DFT results

hexagonal HfRhGe in P-62m, #189
functional: the bands' velocities (r2SCAN, with PBEsol's spin-orbit correction)
plasma energy in r2SCAN: 2.83 eV